Simulation summary

Within r2SCAN meta-GGA, NbPSe (space group Immm) is found to have a nearest-neighbour P–P distance of 2.29 Å, a first-neighbor distance r(Nb–P) of 2.60 Å and a first-neighbor distance r(Nb–Se) of 2.70 Å.
Within r2SCAN+rVV10, Cs2MgZnCl6 (space group R-3m) is found to have a first-neighbor distance r(Zn–Cl) of 2.46 Å, a first-neighbor distance r(Mg–Cl) of 2.48 Å and a first-neighbor distance r(Cs–Cl) of 3.56 Å.
Within r2SCAN meta-GGA, NaYSiS4 (space group P2_1) is found to have a first-neighbor distance r(Si–S) of 2.09 Å, a first-neighbor distance r(Y–S) of 2.74 Å and a first-neighbor distance r(Na–S) of 2.89 Å.
Within r2SCAN meta-GGA, MgZrN2 (space group I4_1/amd) is found to have a first-neighbor distance r(Zr–N) of 2.21 Å and a first-neighbor distance r(Mg–N) of 2.23 Å.
Within r2SCAN meta-GGA, Na3AgZr2Se6 (space group C2/m) is found to have a first-neighbor distance r(Zr–Se) of 2.70 Å, a first-neighbor distance r(Na–Se) of 2.88 Å and a first-neighbor distance r(Ag–Se) of 2.89 Å.
Zr4TiSiSb2 (space group I4/mcm) was studied in r2SCAN meta-GGA, where its nearest-neighbour Si–Si distance equals 2.68 Å, its nearest-neighbour Ti–Ti distance equals 2.68 Å, its first-neighbor distance r(Ti–Sb) equals 2.77 Å and its first-neighbor distance r(Zr–Si) equals 2.79 Å.
In4AsS3 (space group I4/mmm) was studied in r2SCAN meta-GGA, where its first-neighbor distance r(In–As) equals 2.81 Å and its first-neighbor distance r(In–S) equals 2.81 Å.
SrNiAuP (space group P4/nmm) was studied in r2SCAN meta-GGA, where its first-neighbor distance r(Ni–P) equals 2.25 Å, its nearest-neighbour Au–Au distance equals 2.74 Å and its first-neighbor distance r(Sr–P) equals 3.14 Å.
Within r2SCAN meta-GGA, LaY8 (space group Fmm2) is found to have a nearest-neighbour Y–Y distance of 3.52 Å and a first-neighbor distance r(La–Y) of 3.58 Å.
Within r2SCAN meta-GGA, V5WAl2 (space group P-4m2) is found to have a nearest-neighbour V–V distance of 2.27 Å, a first-neighbor distance r(V–W) of 2.48 Å and a first-neighbor distance r(V–Al) of 2.66 Å.
TiPdZn (space group I4mm) was studied in r2SCAN meta-GGA, where its first-neighbor distance r(Pd–Zn) equals 2.67 Å and its first-neighbor distance r(Ti–Zn) equals 2.71 Å.
Within r2SCAN+rVV10, Bi2Sn6Se9 (space group Cmcm) is found to have a first-neighbor distance r(Bi–Se) of 2.80 Å and a first-neighbor distance r(Sn–Se) of 2.82 Å.